Calculated properties

crystal, space group, functional, result
Zr₂Ta₃Al, Cmmm, HSE06, conventional cell volume (12 atoms) 229.9 Å³
PbSnMg₂Se₄, R3m, r2SCAN, unit cell volume (hexagonal axes) 586.7 Å³; number of atoms in the cell 24; volume per atom 24.45 Å³